When Ni11Fe4S16 (P3m1) is calculated with r²SCAN, the cell volume V (31 atoms) is 453.8 Å³.
When N5 Nb2 Ru2 Ti1 (P3m1, #156) is calculated with r²SCAN, the unit cell volume (10 atoms) is 104.9 Å³.
We ran r²SCAN on H6 Ir1 Li2 Ni1 (Fm-3m, #225) and found that its unit-cell volume is 296.8 Å³ and its number of atoms in the cell is 40.
We ran PBEsol on Li1 Se2 Y1 (I41/amd, #141) and found that its volume of the conventional unit cell is 359.2 Å³ and its number of formula units Z is 4.
We ran PBEsol on Ga3 P2 Sb1 (Imm2, #44) and found that its unit-cell volume (Z = 2) is 270.5 Å³.
When ordered Zr0.5Ti0.5Ir2Cu (P4/mmm, #123) is calculated with PBEsol, the unit cell volume (16 atoms) is 226.3 Å³.
We ran PBE+D3(BJ) on ordered Hf0.75Zr0.25Se2 (P2/m, #10) and found that its unit cell volume (12 atoms) is 291.3 Å³ and its volume per atom is 24.27 Å³.
We ran PET-OMat-S (machine-learned potential) on As1 Nb2 P7 Ta2 (P1, #1) and found that its unit cell volume is 198.0 Å³ and its number of formula units Z is 1.
We ran r²SCAN on Al3 W1 Zr2 (R-3m, #166) and found that its unit-cell volume (hexagonal axes) is 321.8 Å³ and its number of atoms in the cell is 18.
We ran r2SCAN+rVV10 on Au1 Cl1 Cs1 I2 (I4/mmm, #139) and found that its unit cell volume (Z = 4) is 737.4 Å³.
When Ta2PtNiCu2Al2 (P-4m2) is calculated with HSE06, the unit cell volume (8 atoms) is 114.0 Å³.
We ran PET-OMAD-S (machine-learned potential) on C3 Nb1 Ta2 (Immm, #71) and found that its unit cell volume (12 atoms) is 131.7 Å³.
When Co1 Fe1 Ir1 Pd1 (Pmmm, #47) is calculated with SevenNet-0 (machine-learned potential), the volume of the unit cell (Z = 1) is 52.41 Å³.
When CoSbSe3 (Pnma) is calculated with r2SCAN+rVV10, the unit-cell volume is 426.2 Å³, the number of atoms in the cell is 20 and the volume per atom is 21.31 Å³.
We ran HSE06 on B1 C2 N1 (R3m, #160) and found that its volume of the unit cell (hexagonal axes, Z = 3) is 69.00 Å³.
When F4 In1 O2 Ta1 (P21/c, #14) is calculated with HSE06, the unit cell volume (Z = 2) is 240.5 Å³.
When Pd3 Zn1 (P-6m2, #187) is calculated with rMS-RPBEl, the unit cell volume (4 atoms) is 58.17 Å³.
We ran HSE06 on V2Nb2MoWP6 (R3) and found that its unit cell volume (hexagonal axes) is 513.8 Å³ and its number of formula units Z is 3.
When TlScTe2 (R-3m) is calculated with r2SCAN+rVV10, the volume of the unit cell (hexagonal axes, Z = 3) is 375.0 Å³.
We ran PBEsol on Ba1 Li4 P2 (R-3m, #166) and found that its volume of the unit cell (hexagonal axes, 21 atoms) is 391.7 Å³.
We ran r2SCAN+D4 on Cl2 O2 Se1 (P21/c, #14) and found that its cell volume V (20 atoms) is 421.6 Å³.
When wurtzite AlSb (P63mc) is calculated with r²SCAN, the volume of the unit cell is 117.9 Å³ and the number of atoms in the cell is 4.
When Ca3 O7 Ru1 V1 (I4mm, #107) is calculated with PBE+U, the cell volume (Z = 2) is 292.8 Å³ and the volume per atom is 12.20 Å³.
When B2 Ni1 Sc1 (Pnma, #62) is calculated with r²SCAN, the volume of the conventional unit cell is 164.6 Å³ and the number of atoms in the cell is 16.